Compound & Symmetry & System & Functional & Result \\
\hline
C40 MoSi$_2$ & - & +3.6% [1$\bar{1}$00]/[0001] shear strain & r²SCAN & mean distance to the nearest neighbour 2.534 Å; shortest distance from Si to its first shell of neighbours 2.525 Å; longest distance from Si to its first shell of neighbours 2.686 Å \\
BaCuInSn2 & Imm2 & on the lattice of BaPtInSn2 & r²SCAN & mean distance to the nearest neighbour 2.861 Å; mean distance from the Cu site to its 5 nearest neighbours 2.695 Å \\
Ga$_3$Cu$_{12}$Ge & Fmm2, #42 & ε$_{biax}$ = +1% in the (100) plane, all other strains zero & r²SCAN & mean distance to the nearest neighbour 2.572 Å; shortest distance from Ga to its first shell of neighbours 2.569 Å; longest distance from Ga to its first shell of neighbours 2.657 Å \\
LaPd2GaGe & P4/nmm & (100) surface, 6.5 Å film & r²SCAN & mean distance to the nearest neighbour 2.626 Å; distance between the film's outermost nuclei 4.383 Å; shortest distance between two atoms 2.424 Å \\
C14H16Cl2N2O6 & P-1 & +2.4% biaxial strain in the (100) plane, other dimensions held & r²SCAN+D3(BJ) & mean distance to the nearest neighbour 1.161 Å; shortest distance from C to its first shell of neighbours 1.087 Å; longest distance from C to its first shell of neighbours 1.515 Å \\
InCu$_4$Sr & F$\bar{4}$3m, #216 & lattice fixed to that of CaCu$_4$In & r²SCAN & mean distance to the nearest neighbour 2.666 Å; mean distance from the Sr site to its 16 nearest neighbours 3.015 Å \\
WMnAl & I4mm & on the lattice of CrMnAl & r²SCAN & mean distance to the nearest neighbour 2.421 Å; mean distance from the W site to its 13 nearest neighbours 2.629 Å \\
TaZnN$_2$ & P4/mmm, #123 & lattice fixed to that of MgTaN$_2$ & r²SCAN & mean distance to the nearest neighbour 2.131 Å; mean distance from the Zn site to its 6 nearest neighbours 2.164 Å \\
Tl$_5$F$_3$Br$_2$(010) slab & C2/m, #12 & d$_{slab}$ = 6.4 Å & GGA-PBEsol & mean distance to the nearest neighbour 2.600 Å; distance between the film's outermost nuclei 4.934 Å; shortest distance between two atoms 2.395 Å \\
AlCu$_4$(100) slab & P2$_1$/m, #11 & d$_{slab}$ = 8.4 Å & r²SCAN & mean distance to the nearest neighbour 2.467 Å; distance between the film's outermost nuclei 7.430 Å; shortest distance between two atoms 2.416 Å \\
FeScSi & - & film with its surfaces parallel to the (100) planes, film thickness ~10 Å, plane indexed on the ordered lattice, Ni replacing the outermost Fe atoms & GGA-PBEsol & mean distance to the nearest neighbour 2.409 Å; height between the outermost atoms 7.702 Å; distance from a replaced site to the nearest atom of the rest of the film 2.273 Å \\
In$_3$Pd$_2$ & P$\bar{3}$m1, #164 & ε = +2.4% along [0001], all other strain components zero & r²SCAN & mean distance to the nearest neighbour 2.785 Å; longest distance from In to its first shell of neighbours 3.317 Å \\
ZrGe2O6 & - & (10-11) film, about 12 Å thick (on the ordered crystal's own axes), with Se for the outermost O & GGA-PBEsol & mean distance to the nearest neighbour 1.905 Å; height between the outermost atoms 13.00 Å; distance from a replaced site to the nearest atom of the rest of the film 2.352 Å \\
GaRhVTi(110) slab & F$\bar{4}$3m, #216 & d$_{slab}$ = 4.3 Å & r²SCAN & mean distance to the nearest neighbour 2.476 Å; distance between the film's outermost nuclei 2.332 Å; shortest distance between two atoms 2.381 Å \\
La4Zn4Mg3In & Pm & on the lattice of La4Zn4Al3In & r²SCAN & mean distance to the nearest neighbour 2.811 Å; mean distance from the Mg site to its first shell of neighbours 3.101 Å \\
BaPt2Ga2 & I4/mmm & on the lattice of BaAu2Ga2 & r²SCAN & mean distance to the nearest neighbour 2.789 Å; mean distance from the Pt site to its 5 nearest neighbours 2.695 Å \\
ZnCd$_2$Se$_3$(110) slab & Cmc2$_1$, #36 & d$_{slab}$ = 8.2 Å & HSE06 & mean distance to the nearest neighbour 2.500 Å; distance between the film's outermost nuclei 7.536 Å; shortest distance between two atoms 2.361 Å \\
Mo$_3$Ta$_4$ & P6/mmm, #191 & lattice fixed to that of Ta$_4$Cr$_3$ & r²SCAN & mean distance to the nearest neighbour 2.560 Å; mean distance from the Mo site to its 4 nearest neighbours 2.433 Å \\
Ag$_2$CaS$_2$ & I4$_1$/amd, #141 & lattice fixed to that of SrAg$_2$S$_2$ & HSE06 & mean distance to the nearest neighbour 2.519 Å; mean distance from the Ca site to its 6 nearest neighbours 3.043 Å \\